DFT results

r2SCAN predicts that rhombohedral Y3Au4 intermetallic in No. 148 has a cell volume (hexagonal axes, Z = 6) of 938.3 Å³.
HSE06 gives tetragonal Pd4CuNiIn6 intermetallic in No. 139 a cell volume V (Z = 2) of 407.9 Å³.
PET-OMat-S (machine-learned potential) gives trigonal AlInPAs in No. 156 a unit cell volume of 99.65 Å³ and a number of formula units Z of 1.
r2SCAN predicts that tetragonal lithium rhodium iridium silicide (LiRhIrSi2) in No. 129 has a unit cell volume (Z = 2) of 155.6 Å³.
HSE06 predicts that monoclinic BaSiTe3 in No. 12 has a cell volume V (Z = 4) of 730.2 Å³ and a volume per atom of 36.51 Å³.
r2SCAN gives trigonal lithium yttrium copper phosphide (LiYCu2P2) in No. 164 a cell volume V of 89.82 Å³ and a number of atoms in the cell of 6.
PET-OMat-S (machine-learned potential) gives orthorhombic TiIr5 intermetallic in No. 65 a volume of the conventional unit cell (12 atoms) of 175.0 Å³.
PBEsol gives Ti2AlC in R3m a volume of the unit cell (hexagonal axes, Z = 3) of 163.4 Å³.
LDA gives tetragonal ZrSiSe in No. 129 a cell volume (6 atoms) of 105.8 Å³ and a volume per atom of 17.64 Å³.
PET-OMat-S (machine-learned potential) predicts that monoclinic lanthanum carbide (LaC2) in No. 12 has a unit cell volume (Z = 4) of 187.0 Å³ and a volume per atom of 15.58 Å³.
r2SCAN predicts that hexagonal copper tin antimonide (Cu2SnSb) in No. 187 has a volume of the unit cell of 76.07 Å³, a number of atoms in the cell of 4 and a volume per atom of 19.02 Å³.
r2SCAN gives tetragonal sodium lanthanum niobium oxide (Na2LaNbO5) in No. 129 a cell volume (18 atoms) of 272.2 Å³.